Simulation summary

Compound & Space group & Case & Method & Lowest Γ-point phonon frequency excluding acoustic modes (imaginary reported as negative) [cm^-1] \\
\hline
BFCl$_2$ & Cmcm & - & HSE06+D3 & 21.09 \\
Ga4Sn2TeS & I-4 & - & r2SCAN & 55.75 \\
MoNiSi$_2$ & P4/nmm & - & PBEsol & 145.8 \\
CoPtGe & F-43m & - & LDA & 200.3 \\
copper aluminium diselenide & P4$_2$/m & (001)-plane biaxial strain: +0.75% & r2SCAN & 49.99 \\
MoRu$_3$Si$_4$ & R3 & - & HSE06 & 147.7 \\
KTaO3 & Pm-3m & -2% uniaxial strain along [111] & PBEsol & 72.19 \\
Sr$_2$LaTaO$_6$ & R$\bar{3}$ & - & SevenNet-0 (machine-learned potential) & 75.50 \\
Mg4Zn2STe5 & P3m1 & - & PET-MAD-S 1.6 (machine-learned potential) & -84.34 \\
Cs$_2$Cu$_2$Cl$_2$IBr & Amm2 & +4.5% uniaxial deformation along [001] & PBEsol & 34.90 \\
CdGa4Bi4Te & R3m & +3% biaxial strain in the (11-20) plane, other dimensions held & r2SCAN & 23.10 \\
InGa3P3Sb & Pm & +2.25% shear strain between [010] and [100] & PBEsol & 42.88 \\